As1 Rb3 S4 [I-43m] | r2SCAN+D3(BJ)-ATM | unit cell volume (16 atoms): 495.8 Å³